Computed values

chalcopyrite silver gallium ditelluride
functional: r2SCAN's bands fitted to HSE06's (with spin-orbit coupling)
HSE06+SOC band gap of the bands used: 1.00 eV